First-principles data

Calculations on NiAs-type platinum monobismuthide (P6_3/mmc, #194) with DFT-r2SCAN yield a total spin moment per formula unit of 0.00 μB. With DFT-r2SCAN, we obtain for LaPrAl (P6_3/mmc, #194) (remark: 4f moments left out) a total spin moment per formula unit of 0.00 μB. With DFT-HSE06, we obtain for Cs2BaCaCl6 (Fm-3m, #225) a total spin moment per formula unit of 0.00 μB. With DFT-r2SCAN, we obtain for CaIr3Ga2 (P6/mmm, #191) a total spin moment per formula unit of 0.00 μB. Calculations on Y2In2Se5 (P3m1, #156) with r2SCAN+rVV10 yield a total spin moment per formula unit of 0.00 μB. With DFT-PBE, we obtain for ReNi (Pmma, #51) a total spin moment per formula unit of 0.00 μB. With DFT-PBE, we obtain for LuYNi8B8 (P-4m2) a total spin moment per formula unit of 0.00 μB. Calculations on Ba4Nb2WO12 (R3m, #160) with DFT-r2SCAN yield a total spin moment per formula unit of 0.00 μB. Calculations on GdHgGa (P6_3/mmc, #194) with vdW-DF2 (remark: another spin order may be lower) yield a total spin moment per formula unit of 7.35 μB. With r2SCAN+U, we obtain for Fr2NaTiF6 (C2/m, #12) a total spin moment per formula unit of 1.0 μB. With r2SCAN+rVV10, we obtain for NaCl-type lanthanum monoarsenide a total spin moment per formula unit of 0.00 μB. Calculations on Fe4As (P-43m, #215) with DFT-r2SCAN (remark: another spin order may be lower) yield a total spin moment per formula unit of 11.08 μB. With DFT-PBE, we obtain for Ni21B6Pb2 (Fm-3m, #225) (remark: another spin order may be lower) a total spin moment per formula unit of 0.61 μB. Calculations on CrAlSi (Fdd2, #43) with DFT-r2SCAN yield a total spin moment per formula unit of 1.00 μB. With r2SCAN+rVV10, we obtain for AgMg2GaSe4 (I-42m) a total spin moment per formula unit of 0.00 μB. Calculations on Hf14ZrVO32 (P1, #1) with DFT-r2SCAN (remark: the magnetic order is undecided) yield a total spin moment per formula unit of 1.00 μB. Calculations on D019 Mn3Ga (P63/mmc) with DFT-HSE06 yield a total spin moment per formula unit of 12.63 μB. With r2SCAN+rVV10, we obtain for CaMgSi2N4 (Pc, #7) a total spin moment per formula unit of 0.00 μB. Calculations on W2ReOs4SiB2 (P4/mbm, #127) with DFT-r2SCAN yield a total spin moment per formula unit of 0.00 μB. With DFT-PBEsol, we obtain for CoNi3Al4 (Im-3m, #229) a total spin moment per formula unit of 0.76 μB. With DFT-r2SCAN, we obtain for CsBr2F (P2/m, #10) a total spin moment per formula unit of 0.00 μB. With DFT-r2SCAN, we obtain for LuYO3 (P6_3cm, #185) a total spin moment per formula unit of 0.00 μB. With DFT-r2SCAN, we obtain for Ti2In2N (R-3m, #166) a total spin moment per formula unit of 0.00 μB. Calculations on Tl4OBr2 (I4/mmm, #139) with DFT-r2SCAN yield a total spin moment per formula unit of 0.00 μB.